Calculated properties

| formula | symmetry | system | theory | remark | result |
|---|---|---|---|---|---|
| La4NS3Cl3 | #186 | at a temperature of 300 K | r²SCAN | - | wavenumber below which vibrational modes carry 50% of the heat current 32 1/cm; wavenumber below which vibrational modes carry 90% of the heat current 220 1/cm |
| ZnGdAsO | #129 | - | r²SCAN | - | square root of the c-axis mean-square displacement (MSD) of Gd at 298 K 0.083 Å; rms thermal displacement of Gd atoms normal to the c axis at 298 K 0.076 Å; square root of the c-axis mean-square displacement (MSD) of Zn at 298 K 0.119 Å; rms thermal displacement of Zn atoms normal to the c axis at 298 K 0.100 Å; square root of the c-axis mean-square displacement (MSD) of As at 298 K 0.091 Å; rms thermal displacement of As atoms normal to the c axis at 298 K 0.094 Å |
| Cu2SiSe0.75S2.25 | Cc | random alloy | HSE | - | calculated E_g^SOC 2.12 eV; calculated bandgap bowing coefficient b 0.34 eV |
| Ag2O3 | #43 | H_i center | r²SCAN with HSE06 band edges | - | (+/0) charge transition level above the VBM 1.68 eV; donor ionization energy (+/0) 0.07 eV |
| Nb4Ta3Ti | #123 | - | r²SCAN | - | Fermi-level density of states 1.47 per eV per atom |
| YOF (0001) [R-3m]/AlGa3N4 (010) [Cm] [wurtzite (11-20)] | - | - | r²SCAN+rVV10 with HSE06 band edges | - | ΔE_v (film relative to the substrate) -1.96 eV; ΔE_c (film relative to the substrate) 0.967 eV |
| CsLiSO3·2H2O | Cm | - | r²SCAN | signs depend on the cell's orientation | piezoelectric constant e11 -0.26 C/m2; piezoelectric constant e12 -0.02 C/m2; piezoelectric constant e13 -0.10 C/m2; piezoelectric constant e15 0.03 C/m2; piezoelectric constant e24 -0.08 C/m2; piezoelectric constant e26 0.15 C/m2 |
| V2ThCdO8 | #119 | - | r²SCAN + SOC | - | VB spin splitting 0.00 meV; energy separation of the spin-split conduction bands 0.00 meV |
| TiTa2Mn3 | P4/mmm | - | r²SCAN | - | worst-axis ρ_0λ 12.5 ×10⁻¹⁶ Ω m²; charge-current spin polarization P_j -16 % |
| Sc3AlN4 | R-3m | +2% biaxial strain in the (0001) plane | HSE | - | calculated energy gap 1.21 eV |
| K4Na2Fe(HF2)3F6 | P2 | - | r²SCAN+U | - | distance to the convex hull 21 meV per atom; crystallographic density D_x 2.81 g/cm^3 |
| NiAs-type SnPt | - | (11-20) biaxial strain, ε = +0.8% | r²SCAN | - | density of states N(E) averaged over approximately E_F ± 0.2 eV 0.353 states/eV per atom; avg. Fermi velocity v_F 10.12 10⁵ m/s; E(ε) − E(0) 1.593 meV per atom; half-trace of the in-plane stress tensor (compression negative) 1.537 GPa |
| interface of In0.875Ga0.125As0.875P0.125 with AlP1−xSbx (x = 0.75) on a (110) InAs substrate | - | - | HSE06 + SOC | - | ΔE_c (second layer relative to the first layer) 1.161 eV; ΔE_v (first layer relative to the second layer) -0.128 eV; calculated band gap E_g of the first layer 0.301 eV; calculated band gap E_g of the second layer 1.335 eV |
| RhCoV2 | #123 | - | r²SCAN + SOC | - | m_L(Co) with spins along the c direction 0.043 μ_B; m_L(Rh) with spins along the c direction 0.011 μ_B; Co orbital moment for magnetization along the a axis 0.045 μ_B; Rh orbital moment for magnetization along the a axis 0.006 μ_B |
| InScS3 | #36 | at a temperature of 300 K | r²SCAN+rVV10 | - | median heat-carrier speed in the most thermally conductive direction 1.9 km s⁻¹; median lifetime of the phonons responsible for heat conduction along the easiest heat-flow direction 15 ps |
| GaCoGe | #62 | - | BEEF-vdW | - | density of states N(E) averaged over approximately E_F ± 0.4 eV 0.625 states/eV per atom |
| Sn2Cs2Se2S | #12 | - | r²SCAN+rVV10 | - | m_e* (DOS) 2.5 m_e; 300 K effective density of conduction-band states N_C 9.9e+19 cm⁻³; ΔE to next CB 1.05 eV; hole effective mass 0.45 m_e; hole DOS mass m_dh 0.80 m_e; N_v at 300 K 1.8e+19 cm⁻³ |
| Dy3LaS6 | #11 | - | r²SCAN | without LO-TO splitting | highest-frequency Γ mode without LO–TO splitting 341 1/cm |
| CuThSi | #187 | - | r²SCAN | - | hyperbolic bandwidth 0.00 eV; average interband ε₂ between 800 and 2500 nm 19 |
| Al2GaTi | #123 | - | r²SCAN | - | elastic modulus c11 195 GPa; elastic modulus c12 91.8 GPa; elastic modulus c13 64.5 GPa; elastic modulus c33 209 GPa; elastic modulus c44 71.0 GPa; elastic modulus c66 77.5 GPa |
| MoRuTi2N4 | #187 | - | r²SCAN | - | calculated energy gap 0.00 eV |
| Ag2PO3F | C2/c | Cd on Ag's site, site 4a at 0 0 0 | HSE | - | (+/0) charge transition level above the VBM 2.58 eV; donor ionization energy (+/0) 0.09 eV |
| YNi2Al10 | Cmcm | - | r²SCAN | - | mean Bader effective charge Q_B of Y 1.51 e; mean Bader effective charge Q_B of Ni -2.53 e; mean Bader effective charge Q_B of Al 0.35 e |
| PdAg2Cl5 | #63 | - | r²SCAN+rVV10 | - | shortest Pd–Cl distance 2.31 Å; shortest Ag–Cl distance 2.61 Å |
| MgBi2Se4 | #166 | Tm_Bi center, growth conditions giving the lowest defect formation energy | r²SCAN+rVV10 with HSE06 band edges | - | ΔH_f (E_F = E_VBM + E_g/2) 0.24 eV |
| CoNaHP2O7 | #1 | - | r²SCAN+U | - | energy separation to the next valence band of the same spin 0.01 eV |
| SnEuTeO6 | #149 | - | r²SCAN | - | Fermi-level density of states 0.34 per eV per atom |
| AuPt8B5 | #12 | - | r²SCAN | - | 400–700 nm absorption cross section per volume of a sphere in water in the small-particle limit 14 μm²/μm³; 700–1350 nm absorption cross section per volume of a sphere in water in the small-particle limit 5.3 μm²/μm³ |
| Sn2Rh | #225 | under biaxial strain of +2% in the (001) plane, other dimensions fixed | WC | - | density of states N(E) averaged over approximately E_F ± 0.2 eV 0.419 states/eV per atom; avg. Fermi velocity v_F 7.872 10⁵ m/s; E(ε) − E(0) 12.56 meV per atom; half-trace of the in-plane stress tensor (compression negative) 4.464 GPa |
| SnGeTiO6 | #149 | - | LAK | - | formation energy from the elements -2.37 eV per atom |
| Au2In3Ga9 | Immm | - | r²SCAN | - | worst-axis ρ_0λ 15.0 ×10⁻¹⁶ Ω m² |
| P63/mmc Ti3Al(0001) on Cmc21 BaMgF4(010) | - | - | r²SCAN+rVV10 | this method failed a lab check: work of separation | work per unit area to separate the interface into two free surfaces 0.67 J/m² |